DFT results

Within r2SCAN+rVV10, Ge5Si8C in R3m (-3% biaxial strain in the (0001) plane, other dimensions held) is found to have a density of states within about 0.4 eV of the Fermi level of 0.078 states/eV per atom.